First-principles data

HSE gives Zr3GeO8 [I-42m] a volume of the unit cell (24 atoms) of 261.4 Å³.
r²SCAN predicts that Ta₂MoN₅ [No. 5] has a volume of the unit cell (Z = 4) of 383.0 Å³.
r²SCAN+U predicts that mullite-type YMn₂O₅ has a volume of the unit cell of 350.7 Å³, a number of atoms in the cell of 32 and a volume per atom of 10.96 Å³.
HSE predicts that CdPt [P4/mmm] has a volume of the unit cell of 34.13 Å³ and a number of atoms in the cell of 2.
r²SCAN gives Y₂ZrInO [No. 123] a volume of the unit cell (Z = 1) of 103.1 Å³ and a volume per atom of 20.62 Å³.
r²SCAN+rVV10 predicts that Cu₂PdCl₄ [No. 12] has a volume of the unit cell of 287.0 Å³, a number of formula units Z of 2 and a volume per atom of 20.50 Å³.
rev-vdW-DF2 gives NbOCl₃ [No. 113] a volume of the unit cell (Z = 4) of 456.9 Å³ and a volume per atom of 22.84 Å³.
r²SCAN+rVV10 predicts that GaAl₂Sb₃ [No. 9] has a volume of the unit cell of 694.8 Å³, a number of atoms in the cell of 24 and a volume per atom of 28.95 Å³.
DFT-LDA predicts that TlAlPAs [P-4m2] has a volume of the unit cell (Z = 2) of 194.1 Å³.
GGA-PBE predicts that rutile SnO₂ has a volume of the unit cell (Z = 2) of 75.71 Å³.
r²SCAN gives CsSrF3 [Pm-3m] a volume of the unit cell of 108.1 Å³ and a number of atoms in the cell of 5.
vdW-DF predicts that TaMo [No. 12] has a volume of the unit cell (Z = 6) of 208.2 Å³.